Computed values

YPdNiIn (F4̄3m, no. 216), (110)-oriented surface, 4.6 Å thick by PBEsol+DMFT => Sommerfeld coefficient 3.708 mJ/(mol K²)